Computed values

Within r²SCAN+U, tetragonal iron(III) oxyfluoride [No. 92] is found to have a mean Fe Bader volume of 7.8 Å³, a mean O Bader volume of 13.2 Å³ and a mean F Bader volume of 12.4 Å³.

Within PBEsol, Mg3Pd2Cu [P4/mmm] is found to have a resistivity ρ at 300 K of 5.8 μΩ·cm.

Within optPBE-vdW, monoclinic Zn<sub>2</sub>Sn<sub>2</sub>Se<sub>3</sub>Te [No. 8] (remark: doubtful: it includes the strain energy of another functional's geometry) is found to have a heat of formation of -0.44 eV/atom.

KBr [Pm-3m] was studied in r²SCAN+rVV10, where its bulk/shear modulus ratio equals 1.77, its longitudinal acoustic velocity equals 3.38 km/s, its transverse sound velocity equals 1.92 km/s, its Debye sound velocity v<sub>D</sub> equals 2.13 km/s, its Debye temperature (Θ<sub>D</sub>) equals 203 K and its κ<sub>ph</sub>,min equals 0.41 W m-1 K-1. In experiments on KBr (Fm-3m), the longitudinal speed of sound is 3.08 km/s (298 K). In experiments on KBr (NaCl structure, Fm-3m), the Debye temperature is 172 K (from elastic constants, near 0 K). In experiments on KBr (rock salt, Fm-3m), the transverse speed of sound is 1.696 km/s (single crystal, 300 K, Hill average of single-crystal constants, ultrasonic pulse).

monoclinic CuCa<sub>2</sub>Rb<sub>3</sub>Cl<sub>9</sub> [No. 12] was studied in r²SCAN+rVV10, where its magnetic moment at the Cu site equals 0.63 μ_B.

Within r²SCAN, Y2NiPt3Si4 [P-4m2] is found to have a density of electronic states at ε<sub>F</sub> of 0.48 per eV per atom.

Within r²SCAN, monoclinic Au<sub>6</sub>CuMn [No. 12] is found to have a computed energy gap of 0.00 eV.

Within r²SCAN, BaMg2RuGa [P4/mmm] is found to have an electric field gradient V<sub>zz</sub> at Ba of 0.63 ×10²¹ V/m², an asymmetry parameter η of the Ba EFG tensor of 0.00, a Ba NQCC (absolute value) of 3.58 MHz, a highest nuclear quadrupole resonance frequency of barium of 1.79 MHz, an electric field gradient V<sub>zz</sub> at Mg of -3.45 ×10²¹ V/m² and an asymmetry parameter η of the Mg EFG tensor of 0.21.